Computed values

DFT-r2SCAN gives CuAl7Ru8O32 [No. 2] a volume of the unit cell (Z = 1) of 472.3 Å³ and a volume per atom of 9.840 Å³.
r²SCAN+D3(BJ)-ATM gives FrGaO2 [No. 122] a volume of the unit cell of 293.8 Å³ and a number of formula units Z of 4.
DFT-r2SCAN gives Al3Si [No. 221] a volume of the unit cell of 61.28 Å³ and a number of atoms in the cell of 4.
r²SCAN+rVV10 gives Cs4CdBi2 [No. 136] a volume of the unit cell (Z = 2) of 752.2 Å³.